1. CoRu3Ir12 (P4/mmm): DFT-r2SCAN average Co Bader charge 0.60 e, average Ru Bader charge 0.38 e, average Ir Bader charge -0.15 e
2. C25H34O3 (P1, #1): r²SCAN+rVV10 average C Bader charge 0.12 e, average H Bader charge 0.02 e, average O Bader charge -1.17 e
3. Li2Ge3Br8 (C2/m, #12): r²SCAN+rVV10 average Li Bader charge 0.91 e, average Ge Bader charge 1.00 e, average Br Bader charge -0.60 e
4. Li2AgIn8 (P4/mmm, #123): DFT-r2SCAN average Li Bader charge 0.88 e, average Ag Bader charge -0.54 e, average In Bader charge -0.15 e
5. Pd4Zn (Fdd2): DFT-r2SCAN average Pd Bader charge -0.14 e, average Zn Bader charge 0.57 e
6. Hg3Se2F2 (I213): DFT-r2SCAN average Hg Bader charge 0.66 e, average Se Bader charge -0.21 e, average F Bader charge -0.78 e
7. MnPd4PtAs (P4/mmm): DFT-r2SCAN average Mn Bader charge 1.04 e, average Pd Bader charge -0.15 e, average Pt Bader charge -0.64 e, average As Bader charge 0.20 e
8. AgRuO4 (P-1, #2): DFT-r2SCAN average Ag Bader charge 0.93 e, average Ru Bader charge 2.11 e, average O Bader charge -0.76 e
9. C12H14Cl6N2Pu (P-1, #2): r²SCAN+rVV10 average N Bader charge -1.36 e, average H Bader charge 0.17 e, average Pu Bader charge 2.26 e, average C Bader charge 0.17 e, average Cl Bader charge -0.66 e
10. La2Zn3Ga5 (P-4m2, #115): DFT-r2SCAN average La Bader charge 1.46 e, average Zn Bader charge -0.36 e, average Ga Bader charge -0.37 e
11. C4H13GaN2 (P-1, #2): r²SCAN+rVV10 average N Bader charge -0.83 e, average H Bader charge 0.04 e, average Ga Bader charge 1.44 e, average C Bader charge -0.06 e
12. TaNS (R-3m, #166): r²SCAN+rVV10 average Ta Bader charge 2.50 e, average N Bader charge -1.58 e, average S Bader charge -0.91 e
13. La2Pt4Zn3Sn (P-4m2, #115): DFT-r2SCAN average La Bader charge 1.70 e, average Pt Bader charge -1.21 e, average Zn Bader charge 0.33 e, average Sn Bader charge 0.47 e
14. Tl4AsI7 (C2/m): r²SCAN+rVV10 average Tl Bader charge 0.63 e, average As Bader charge 0.60 e, average I Bader charge -0.45 e
15. La3Ni2Rh2Ge4 (Immm, #71): DFT-r2SCAN average La Bader charge 1.56 e, average Ni Bader charge -0.32 e, average Rh Bader charge -1.02 e, average Ge Bader charge -0.50 e
16. Ti3Ag (Pm-3n, #223): DFT-r2SCAN average Ti Bader charge 0.68 e, average Ag Bader charge -2.03 e
17. Mg6CoSn2 (P-62m, #189): DFT-r2SCAN average Mg Bader charge 1.45 e, average Co Bader charge -4.08 e, average Sn Bader charge -2.30 e
18. CaAg2F8 (C2/c, #15): DFT-r2SCAN average Ag Bader charge 1.54 e, average Ca Bader charge 1.72 e, average F Bader charge -0.60 e
19. Sc5TiAl4 (P4/mmm, #123): DFT-r2SCAN average Sc Bader charge 1.25 e, average Ti Bader charge -0.79 e, average Al Bader charge -1.37 e
20. Ni2InSn (Pmmn, #59): DFT-r2SCAN average Ni Bader charge -0.44 e, average In Bader charge 0.44 e, average Sn Bader charge 0.43 e
21. V3MoCr2 (P4/mmm, #123): DFT-r2SCAN average V Bader charge 0.51 e, average Mo Bader charge -0.73 e, average Cr Bader charge -0.40 e
22. Cs2CeAg2S4 (C2/m, #12): r²SCAN+rVV10 average Cs Bader charge 0.79 e, average Ag Bader charge 0.32 e, average Ce Bader charge 1.94 e, average S Bader charge -1.04 e
23. LiBePO4 (R3): DFT-r2SCAN average Li Bader charge 0.90 e, average Be Bader charge 1.78 e, average P Bader charge 3.91 e, average O Bader charge -1.65 e
24. V3CoNi4 (I4/mmm, #139): DFT-r2SCAN average V Bader charge 0.88 e, average Co Bader charge -0.23 e, average Ni Bader charge -0.60 e